First-principles data

| Formula | Theory | Remark | n-type SBH [eV] | p-type SBH [eV] |
|---|---|---|---|---|
| YGe₃(021) [Cmcm]/CaSnF₆(01-12) [R-3] stack | r2SCAN+rVV10 with HSE06 band edges | this method failed a lab check: a barrier's change between two metals on one substrate | 1.07 | 6.90 |